crystal; space group; case; theory; result
InMgBaGe2; I-4m2, tetragonal; -; r²SCAN; "real permittivity ε′ at 633 nm 10; imaginary relative permittivity (2nk) at 633 nm 19"
Pt3Te2; R32, rhombohedral; -; r²SCAN; "Drude plasma frequency 3.8 eV; RMS Fermi speed 0.58 ×10⁶ m/s; spin-summed density of states at the Fermi energy 0.34 per eV per atom; electron-phonon coupling strength 0.26; electron-phonon coupling parameter for transport 0.27; phonon energy at 50% of the integrated transport EPC strength λtr 11 meV"
CuSr2Ba; Pnna, orthorhombic; -; r²SCAN; "minimum Sr–Cu interatomic distance 3.09 Å; minimum Ba–Cu interatomic distance 3.18 Å"
MnMo (211) surface; Fd-3m, cubic; -; GGA-PBEsol; work function φ 4.19 eV
C19H15N3O; P-1; -; r2SCAN+rVV10; "average Bader charge of C 0.21 e; average Bader charge of H 0.05 e; average Bader charge of O -1.16 e; average Bader charge of N -1.23 e"
Pd2CuSn; P4/mmm; at 2 GPa; HSE; frequency of the lowest Γ-point optical mode (negative values denote imaginary frequencies) 105.7 cm⁻¹
Zn4SeS3; P-43m; interstitial H, in the growth that favours it most; r2SCAN with HSE06 band edges; "E_f(q = +1, EF = E_VBM) 0.41 eV; E_f(q = -1, EF = E_VBM) 4.19 eV"
BiSn12Pt4; Im-3, cubic; -; r²SCAN; Fermi-level DOS including spin-orbit effects 0.54 per eV per atom
chromium tetraphosphide (CrP4); C2/c, monoclinic; (110) surface plane, outermost layer a half-occupied layer of P, subsurface P, from the bulk band edges; r²SCAN; surface ionization potential (IP) 5.23 eV
YLa3O6; Ia-3, cubic; Mg_La; r2SCAN with HSE06 band edges; "ZPL energy for electron capture by the 0 charge state 3.44 eV; Franck–Condon shift for electron capture at charge 0 1.30 eV; average phonon energy ⟨ħω⟩ for electron trapping at a defect of charge 0 52 meV; lower bound to the Huang-Rhys S factor for electron capture at a centre in charge state 0 25.2; classical barrier for nonradiative electron capture in the 0 charge state 0.87 eV; luminescence band maximum for radiative capture of an electron by the defect with charge 0 2.13 eV"
Cu2CdSiSTe2Se; Cm; -; HSE; frequency of the lowest Γ-point optical mode (negative values denote imaginary frequencies) 45.57 cm⁻¹
Cs2GaVF6; R-3m; -; r2SCAN+U; V/N 18.2 Å³/atom
Al7As2Sb5; R3m, rhombohedral; +1% uniaxial strain along [11-20]; PET-OMAD-S (machine-learned potential); frequency of the lowest Γ-point optical mode (negative values denote imaginary frequencies) 31.08 cm⁻¹
TlSb3F18; P-3, trigonal; -; r2SCAN+rVV10; "hull distance 0.0 meV per atom; cohesive energy Ec 3.61 eV per atom; volumetric mass density 4.78 g/cc; formation enthalpy with spin-orbit coupling -2.381 eV per atom"
TiNb2Mo5; I4/mmm; -; GGA-PBEsol; "frequency of the lowest Γ-point optical mode (negative values denote imaginary frequencies) 170.2 cm⁻¹; phonon-limited basal-plane resistivity at 300 K 5.824 μΩ-cm; e-ph resistivity at 300 K (I ∥ c) 5.876 μΩ-cm; λ 0.332; electron mean free path (EMFP) at 300 K 11.91 nm"
Be2Cd3Se5; Imm2, orthorhombic; -; GGA-PBEsol; electron band mass 0.13 mₑ